When the (001) surface of KNd2CuS4 (Cmcm) (ending in half a plane of KCuS over S) is calculated with r²SCAN, the surface formation energy is 0.54 J/m2.
We ran r2SCAN+rVV10 with HSE06 band edges on a hafnium vacancy defect (Vac_Hf) in HfS₃ (#11) and found that its ZPL position for hole capture by a center of charge -2 is 1.33 eV, its reorganization energy for hole capture by the q = -2 defect is 0.17 eV, its average vibrational quantum for hole capture by a center of charge -2 is 33 meV, its lower limit on the Huang–Rhys factor for hole capture by a center of charge -2 is 5.2, its classical hole capture barrier (q = -2) is 1.94 eV and its E_em (radiative h⁺ capture, initial charge -2) is 1.16 eV.
We ran HSE on CuMnWO6 (P42nm) and found that its computed band gap E_g is 1.51 eV.
When the (023) surface plane of Ti₂AlO₅ (#63) (outermost layer O, subsurface 2 O) is calculated with r²SCAN, the local magnetic moment of the topmost Ti atoms is 0.22 μ_B.
We ran r²SCAN on Au₃NbZr₄ (#123) and found that its small-sphere absorption in water over the 400–700 nm range is 20 μm²/μm³ and its small-sphere absorption in water over the 700–1350 nm range is 4.9 μm²/μm³.
We ran r2SCAN+U shifted to the HSE06 gap on MnAg₂F₅ (#15) and found that its refractive index along the c axis at 589 nm is 1.66, its refractive index n_b at 589 nm is 1.76 and its n(589 nm) for E ⊥ bc is 1.77.
We ran r2SCAN+rVV10 with HSE06 band edges on cubic CdSe (110) deposited on tetragonal Ba₂OTe (001) and found that its valence band lineup (CdSe measured from Ba₂OTe) is -0.190 eV and its conduction band lineup (CdSe measured from Ba₂OTe) is -1.22 eV.
When a cubic YP (100)/stannite Cu₂CdSnTe₄ (001) junction is calculated with r2SCAN+rVV10 (remark: this method failed a lab check: work of separation), the interface separation energy is 0.695 J/m2.
When amorphous Si₅₀C₃₆N₁₄ (2.302 g/cc) is calculated with r2SCAN+rVV10 (remark: a learned potential made the glass; this method failed its lab check; its conductivities tend to be low), the Allen–Feldman κ at 100 K is 0.407 W/(m·K), the Allen–Feldman κ at 150 K is 0.626 W/(m·K), the Allen–Feldman κ at 200 K is 0.780 W/(m·K), the Allen–Feldman κ at 250 K is 0.886 W/(m·K), the Allen–Feldman κ at 400 K is 1.05 W/(m·K) and the Allen–Feldman κ at 500 K is 1.10 W/(m·K).
We ran r²SCAN on UCsBS₄ (#11) and found that its Cs 5p orbital occupancy per atom is 6.0, its DOS-weighted average of E − E_VBM over occupied Cs 5p states is -8.46 eV, its U 6d orbital occupancy per atom is 2.2, its U 5f orbital occupancy per atom is 2.9, its DOS-weighted average of E − E_VBM over occupied U 5f states is -0.66 eV and its B 2p orbital occupancy per atom is 2.3.
We ran rev-vdW-DF2 on NiO (#139) and found that its DOS within ~0.4 eV of E_F is 0.781 states/eV per atom, its spin polarization P close to the Fermi level is -17.20 % and its maximum local spin moment is 1.230 μ_B. Experimentally, NiO (Fm-3m) has an ordered moment of 1.81 μB (single crystal, for Ni, spin moment gS, neutron diffraction).
When CH₄N₄O₂ (#43) is calculated with r2SCAN+rVV10, the convex hull distance ΔE_hull is 365 meV/atom, the cohesive energy of the solid is 4.08 eV/atom and the density is 1.88 g/cm3.
We ran r²SCAN on AuCu₂Pt₅Y₂ (#127) and found that its yttrium 4d density of states at the Fermi energy per eV per yttrium atom is 0.47, its platinum 5d density of states at the Fermi energy per eV per platinum atom is 0.27, its copper 3d density of states at the Fermi energy per eV per copper atom is 0.077 and its gold 5d density of states at the Fermi energy per eV per gold atom is 0.064.
We ran r2SCAN+rVV10 with HSE06 band edges on a gallium vacancy defect (Vac_Ga) in Ga₂BaAs₂ (#14) (Wyckoff site 4e at 0.44, 0.01, 0.76, growth conditions giving the lowest defect formation energy) and found that its formation energy with the Fermi level at midgap is 1.44 eV.
When Th₂S₅ (#60) is calculated with r²SCAN, the bulk elastic modulus is 101 GPa.
When the (101̄1) surface plane of TiP-type ZrAs (#194) is calculated with r²SCAN, the surface formation energy is 1.35 J/m2.